Simulation summary

r2SCAN run on NiAl with Au on 4 of 10 Ni sites (remark: it fails the test of stability) finished: relative volume of formation = -8.07 %, formation enthalpy ΔHf = -0.502 eV/atom, E_hull (compound itself excluded from the hull) = 0.066 eV/atom
r2SCAN run on Ni3Sn with Au on 9 of 18 Ni sites (remark: it fails the test of stability) finished: relative volume of formation = -8.68 %, formation enthalpy ΔHf = -0.0364 eV/atom, E_hull (compound itself excluded from the hull) = 0.13 eV/atom
r2SCAN run on AuSn4 with In on 5 of 16 Sn sites finished: relative volume of formation = -0.17 %, formation enthalpy ΔHf = -0.1090 eV/atom, E_hull (compound itself excluded from the hull) = 0.0465 eV/atom
r2SCAN run on doubly substituted Ni₅Sb₂ (Ni → Ag at 8 of 20 Ni sites, Sb → Pb at 4 of 8 Sb sites) (remark: it fails the test of stability) finished: relative volume of formation = -10.78 %, formation enthalpy ΔHf = 0.0806 eV/atom, E_hull (compound itself excluded from the hull) = 0.1534 eV/atom
r2SCAN run on Ag5Zn8 finished: relative volume of formation = -0.829 %, formation enthalpy ΔHf = -44.6 kJ/mol, E_hull (compound itself excluded from the hull) = -14 kJ/mol
r2SCAN run on Cu11Sb3 with Zn on 1 of 6 Sb sites finished: relative volume of formation = -10.1 %, formation enthalpy ΔHf = 0.0639 eV/atom, E_hull (compound itself excluded from the hull) = 0.072 eV/atom
r2SCAN run on Ag₃Sn alloyed with Co at 7 of 18 Ag positions (remark: it fails the test of stability) finished: relative volume of formation = -5.55 %, formation enthalpy ΔHf = 0.163 eV/atom, E_hull (compound itself excluded from the hull) = 0.18 eV/atom
r2SCAN run on Cu₄Al alloyed with Pt at 8 of 16 Cu positions (remark: it fails the test of stability) finished: relative volume of formation = 0.147 %, formation enthalpy ΔHf = -0.472 eV/atom, E_hull (compound itself excluded from the hull) = 0.091 eV/atom
r2SCAN run on doubly substituted CuGa₂ (Cu → Pt at 3 of 7 Cu sites, Ga → Pb at 3 of 14 Ga sites) (remark: it fails the test of stability) finished: relative volume of formation = -4.41 %, formation enthalpy ΔHf = -0.155 eV/atom, E_hull (compound itself excluded from the hull) = 0.16 eV/atom
r2SCAN run on doubly substituted Au₅Sn (Au → Cu at 10 of 20 Au sites, Sn → In at 2 of 4 Sn sites) finished: relative volume of formation = -4.96 %, formation enthalpy ΔHf = -0.0488 eV/atom, E_hull (compound itself excluded from the hull) = 0.058 eV/atom
r2SCAN run on AgIn alloyed with Ni at 2 of 10 Ag positions (remark: it fails the test of stability) finished: relative volume of formation = -5.72 %, formation enthalpy ΔHf = -0.00378 eV/atom, E_hull (compound itself excluded from the hull) = 0.092 eV/atom
r2SCAN run on AuAl with Pd on 6 of 12 Au sites and Ga on 1 of 12 Al sites (remark: it fails the test of stability) finished: relative volume of formation = 0.201 %, formation enthalpy ΔHf = -0.596 eV/atom, E_hull (compound itself excluded from the hull) = 0.058 eV/atom
r2SCAN run on Ni₃Sn intermetallic finished: relative volume of formation = -15.2 %, formation enthalpy ΔHf = -61.2 kJ/mol, E_hull (compound itself excluded from the hull) = 2.92 kJ/mol
r2SCAN run on Ag3Sn with Pb on 2 of 6 Sn sites finished: relative volume of formation = -4.63 %, formation enthalpy ΔHf = 0.0138 eV/atom, E_hull (compound itself excluded from the hull) = 0.023 eV/atom
r2SCAN run on doubly substituted AuSn (Au → Pd at 2 of 10 Au sites, Sn → Zn at 5 of 10 Sn sites) finished: relative volume of formation = 3.22 %, formation enthalpy ΔHf = -0.238 eV/atom, E_hull (compound itself excluded from the hull) = 0.045 eV/atom
r2SCAN run on doubly substituted CuGa₂ (Cu → Zn at 2 of 7 Cu sites, Ga → Al at 7 of 14 Ga sites) (remark: it fails the test of stability) finished: relative volume of formation = -0.772 %, formation enthalpy ΔHf = -0.0576 eV/atom, E_hull (compound itself excluded from the hull) = 0.057 eV/atom